First-principles data

* CaCl<sub>2</sub> (calcium dichloride) (Fm-3m, no. 225): r²SCAN unit-cell volume 301.4 Å³, number of formula units Z 4
* Gd<sub>5</sub>Si<sub>3</sub> (P6<sub>3</sub>/mcm, no. 193): rVV10 cell volume V 411.7 Å³, number of atoms in the cell 16
* PbNbO3 (Pm-3m): r²SCAN volume of the unit cell 66.84 Å³, number of formula units Z 1
* InTaS<sub>2</sub> (P6<sub>3</sub>/mmc, no. 194): vdW-DF-cx cell volume V (Z = 2) 163.8 Å³
* OH<sub>2</sub>SeCl<sub>2</sub> (P1, no. 1): r2SCAN+D4 unit cell volume (Z = 1) 108.1 Å³, volume per atom 18.01 Å³
* RbIO<sub>3</sub> (rubidium iodate) (Pmn2<sub>1</sub>, no. 31): MACE-MPA-0 (machine-learned potential) unit-cell volume (10 atoms) 199.8 Å³
* SrHOF (P6<sub>3</sub>mc, no. 186): PBEsol conventional cell volume (8 atoms) 104.5 Å³, volume per atom 13.06 Å³
* ScAl<sub>3</sub>C<sub>3</sub> (P6<sub>3</sub>/mmc, no. 194): BLYP unit cell volume (Z = 2) 170.8 Å³
* Rb2AgBiI6 (P-3): r2SCAN+rVV10 conventional cell volume 415.2 Å³, number of formula units Z 1
* Y<sub>13</sub>Ag<sub>2</sub> (P-1, no. 2): r²SCAN unit cell volume 459.9 Å³, number of atoms in the cell 15
* Sr<sub>2</sub>SnS<sub>3</sub> (C2/c, no. 15): LDA unit cell volume 602.5 Å³, number of formula units Z 4
* Sr2PtPd3 (R-3m): r2SCAN+SOC cell volume (hexagonal axes) 361.6 Å³, number of atoms in the cell 18
* LiCuO (Cmme, no. 67): r²SCAN cell volume V 121.4 Å³, number of atoms in the cell 12, volume per atom 10.12 Å³
* Hf<sub>3</sub>Ti<sub>2</sub>C<sub>5</sub> (Immm, no. 71): r²SCAN unit cell volume 231.7 Å³, number of formula units Z 2, volume per atom 11.58 Å³
* PdTeSe (Pmn21): LDA unit-cell volume 132.5 Å³, number of atoms in the cell 6
* CsSrCl<sub>3</sub> (cesium strontium chloride) (P1, no. 1): PET-OMat-S (machine-learned potential) (remark: doubtful) unit-cell volume 187.9 Å³, number of atoms in the cell 5